Crystal & Space group & Functional & Remark & Result \\
\hline
CaAl2O4 & P21 & r2SCAN meta-GGA & signs depend on the cell's orientation & Pockels tensor component r$_{22}$ (electronic part) -0.08 pm/V; Pockels tensor component r$_{12}$ (electronic part) 0.02 pm/V; Pockels tensor component r$_{32}$ (electronic part) -0.07 pm/V; Pockels tensor component r$_{52}$ (electronic part) -0.02 pm/V; Pockels tensor component r$_{41}$ (electronic part) -0.02 pm/V; Pockels tensor component r$_{61}$ (electronic part) 0.02 pm/V \\
LaYRhIr & No. 216 & r2SCAN meta-GGA & - & La 5d PDOS at E$_{F}$ (states/eV/La atom) 0.20; La 4f PDOS at E$_{F}$ (states/eV/La atom) 0.025; Y 4d PDOS at E$_{F}$ (states/eV/Y atom) 0.19; Rh 4d PDOS at E$_{F}$ (states/eV/Rh atom) 0.64; Ir 5d PDOS at E$_{F}$ (states/eV/Ir atom) 0.39 \\